DFT results

Ba2Cu2AlF11 [P3_2]
functional: r2SCAN+U
energy above hull: 0.0 meV/atom
density: 4.89 g/cm³

Sr5In2P6 [Pbam]
functional: r2SCAN+rVV10
energy above hull: 0.0 meV/atom
cohesive energy: 3.89 eV/atom
density: 4.15 g/cm³

Na2CoH5 [P4/mmm]
functional: r2SCAN meta-GGA
energy above hull: 25 meV/atom
cohesive energy: 2.55 eV/atom
density: 2.23 g/cm³

Ba2AlV2F11 [P3_2]
functional: r2SCAN+U
energy above hull: 44 meV/atom
density: 4.57 g/cm³